Simulation summary

WC-type MoP, -0.8% strain applied along the [0001] axis; AM05; electronic DOS in a window of about ±0.2 eV centered on the Fermi energy: 0.386 states/eV per atom; Fermi velocity averaged over the Fermi surface: 6.285 10⁵ m/s; intraband plasma frequency ωp (isotropic average): 5.613 eV; unscreened plasma energy in the basal plane: 5.337 eV; ħω_p,c: 6.127 eV; ρ × λ (directional average): 10.83 10⁻¹⁶ Ω m²
tetragonal Al₂TcTi [#123]; GGA-PBEsol; crystallographic density Dx: 5.65 g/cm³; Fermi-level density of states: 0.68 per eV per atom
trigonal Mo₂SeTe₇W₂ [#156], -1% isotropic strain within the (0001) plane; optB88-vdW (remark: doubtful); hole conductivity effective mass (directional harmonic mean): 0.685 m0
orthorhombic perovskite O₃RhSr, double counting: following, kelvin: 600; PBEsol+DMFT at 600 K, paramagnetic; Eg (DMFT, paramagnetic): 0.0 eV; mass renormalisation factor within DMFT: 1.6; DMFT Sommerfeld coefficient per mole of formula units: 24.7 mJ/(mol K²); maximum single-axis long-lived local moment of the paramagnetic phase from DMFT: 0.5 Bohr magnetons; maximum root-mean-square z component of the instantaneous local moment in DMFT: 1.41 Bohr magnetons